Simulation summary

rhombohedral sodium lutetium sulfide (NaLuS2) [R-3m, No. 166] by DFT-LDA => cell volume V (hexagonal axes) 243.1 Å³, number of atoms in the cell 12
monoclinic SnMo2O7 [C2/c, No. 15] by r2SCAN+rVV10 => cell volume V 466.4 Å³, number of atoms in the cell 40, volume per atom 11.66 Å³
IrPtGeSi [Pmc21] by MACE-MPA-0 (machine-learned potential) => cell volume V (8 atoms) 124.7 Å³
C40 tantalum disilicide [P6_422, No. 181] by MACE-MPA-0 (machine-learned potential) => cell volume V (9 atoms) 130.1 Å³
In4Ga2As3Sb3 [C2] by DFT (PBEsol) => cell volume V (24 atoms) 701.5 Å³
monoclinic ZrZn5 [P2/m, No. 10] by r2SCAN+SOC => cell volume V 93.77 Å³, number of atoms in the cell 6
MnFe2Co [Imm2] by DFT (PBE) => cell volume V (Z = 2) 91.20 Å³
orthorhombic HoFe6Sn6 [Immm, No. 71] by DFT (r2SCAN) => cell volume V 1360 Å³, number of formula units Z 6
hexagonal YPd2Al3 [P6/mmm, No. 191] by hybrid DFT (HSE06) => cell volume V (6 atoms) 104.9 Å³
triclinic InSnSiSb [P1, No. 1] by r2SCAN+rVV10 => cell volume V (Z = 20) 2476 Å³
hexagonal Mg4AsBr3Cl2 [P-62m, No. 189] by DFT-LDA => cell volume V (10 atoms) 252.1 Å³
tetragonal Ag8Al [I4/mmm, No. 139] by r2SCAN+SOC => cell volume V 305.8 Å³, number of atoms in the cell 18
monoclinic TaSiCl8 [C2/m, No. 12] by r2SCAN+rVV10 => cell volume V (40 atoms) 1080 Å³
monoclinic TaNb5 [C2/m, No. 12] by PET-MAD-S 1.6 (machine-learned potential) => cell volume V 218.8 Å³, number of formula units Z 2
orthorhombic Cd2Zn2Se3Te [Pmm2, No. 25] by DFT (PBE) => cell volume V 223.8 Å³, number of formula units Z 1
monoclinic Pr2MgFeO6 [C2/m, No. 12] by DFT (r2SCAN) => cell volume V (20 atoms) 235.0 Å³